Crystal; Space group; Theory; Remark; Result
Pb₂ZrSnO₆; Amm2, no. 38; MACE-MPA-0 (machine-learned potential); -; "volume of the conventional unit cell 294.9 Å³; number of atoms in the cell 20"
NaBiO₂; P4mm, no. 99; DFT (LDA); doubtful: it relaxed to a cell whose proportions differ from the given one's by over 8%; cell volume V (Z = 1) 59.17 Å³
WC-type hafnium(III) nitride; -; PET-OMAD-S (machine-learned potential); -; "volume of the unit cell 23.37 Å³; number of formula units Z 1"
KCN; Pmmn; DFT-PBEsol; -; "cell volume V (Z = 2) 133.2 Å³; volume per atom 22.20 Å³"
Mg₂TaSb₃O₁₂; Cmm2, no. 35; SCAN; -; "cell volume 403.6 Å³; number of formula units Z 2"
Sr2Ta2O7; Fd-3m; DFT-r2SCAN; -; "volume of the unit cell 1205 Å³; number of atoms in the cell 88"
BaRu₂Sb₂; I4/mmm, no. 139; DFT-r2SCAN; -; unit-cell volume (10 atoms) 246.3 Å³
Sc₆Se₅; C2/m, no. 12; DFT-r2SCAN; -; "conventional cell volume (22 atoms) 467.9 Å³; volume per atom 21.27 Å³"
gallium mononitride; -; MACE-MPA-0 (a learned potential that was trained on PBE), at its own relaxed structure and not DFT's; -; "cell volume 46.72 Å³; number of atoms in the cell 4"
NaGaS₂; P-3m1, no. 164; PET-OMat-S (machine-learned potential); -; conventional cell volume (Z = 1) 76.59 Å³
pentaniobium trisilicide; I4/mcm, no. 140; r2SCAN+rVV10; -; "volume of the unit cell (32 atoms) 512.3 Å³; volume per atom 16.01 Å³"
sodium phosphorodithioate; Fmm2, no. 42; DFT-r2SCAN; -; "cell volume V (Z = 4) 585.0 Å³; volume per atom 18.28 Å³"